Computed values

SevenNet-l3i5 (machine-learned potential) run on TaV3N4 (Cmm2) finished: volume of the unit cell = 148.4 Å³, number of formula units Z = 2
r²SCAN run on tetragonal HfSnO4 (P4/mmm) finished: volume of the unit cell (Z = 1) = 64.77 Å³
HSE06+D3 run on orthorhombic SbSBr (Pnma) finished: volume of the unit cell (Z = 4) = 302.8 Å³
HSE06 run on chalcopyrite AgInS2 finished: volume of the unit cell (16 atoms) = 397.0 Å³, volume per atom = 24.81 Å³
PBE run on HfWSi2 (P4/mmm) finished: volume of the unit cell (Z = 1) = 63.69 Å³, volume per atom = 15.92 Å³
r²SCAN run on monoclinic La2Ba2S3OCl2 (Pm) finished: volume of the unit cell (Z = 1) = 334.5 Å³
HSE06 run on orthorhombic ZnAl2SiAs4 (Pmn21) finished: volume of the unit cell (16 atoms) = 357.1 Å³
PET-OMat-S (machine-learned potential) run on orthorhombic Ce2Mn3FeGe4 (C222) finished: volume of the unit cell (Z = 2) = 344.3 Å³
PBE+D3(BJ) run on V4SSe7 (P3m1) finished: volume of the unit cell (12 atoms) = 222.4 Å³
r²SCAN run on HfZrRu2As2 (P-4m2) finished: volume of the unit cell = 111.7 Å³, number of atoms in the cell = 6, volume per atom = 18.62 Å³
PET-OMat-S (machine-learned potential) run on triclinic Ba2Sr2Ti2Te7Se (P1) finished: volume of the unit cell = 517.3 Å³, number of formula units Z = 1
r2SCAN+U run on orthorhombic Cu2NpRuO8 (Cmmm) finished: volume of the unit cell (Z = 2) = 268.1 Å³, volume per atom = 11.17 Å³